Simulation summary

| crystal | space group | case | theory | remark | result |
|---|---|---|---|---|---|
| BaSn2O2(OH)2 | P21/m | F on O's site, site 4f at 0.15 0.5 0.72, in equilibrium with the phases into which the crystal would decompose | r2SCAN+rVV10 with HSE06 band edges | - | E_form at the VBM (q = +1) -0.46 eV |
| YAgTe2 | P-421m, #113 | - | r2SCAN + spin-orbit coupling | The undoped crystal's own electrons and holes change the coefficient by 10 μV/K or more up to 10¹⁸ per cm³ at 900 K, and the second set's often at heavier doping and lower temperature too. Those values hang on the gap, and on giving electrons and holes the same relaxation time. r2SCAN usually makes a gap too narrow. HSE06 gives these bands a gap of 1.38 eV | S (undoped, 600 K) 144 μV K⁻¹; S (undoped, 900 K) 73 μV K⁻¹ |
| monoclinic Ba2BiSbO6 | - | Sn_Bi | DD-RSH-CAM | - | E(−/+) - E_VBM 2.51 eV; E_CBM - E(−/+) 0.98 eV |
| Cs2KMnF6 | Fm-3m, #225 | - | vdW-DF3-opt2 | - | formation energy from the elements -2.88 eV per atom |
| RbSeBr3 | P1, #1 | - | r2SCAN+rVV10 | - | energy above hull (E_hull) 80 meV atom⁻¹; atomisation energy per atom 2.47 eV per atom; D_calc 4.01 g/cm3 |
| KLiSeO3·2H2O | P1, #1 | - | r2SCAN meta-GGA | - | Vzz(K) 1.75 ×10²¹ V/m²; (Vxx − Vyy)/Vzz at the K site 0.70; magnitude of e²qQ/h at the K site 2.55 MHz; highest NQR transition frequency for K 1.37 MHz; Vzz(Li) 0.082 ×10²¹ V/m²; (Vxx − Vyy)/Vzz at the Li site 0.63 |
| Mg2BiI (211) | I-42d, #122 | - | r2SCAN+rVV10 | - | specific surface energy 0.39 J m⁻² |
| Be2PH | Cmcm | - | HSEsol | - | net spin moment 0.00 μ_B/atom |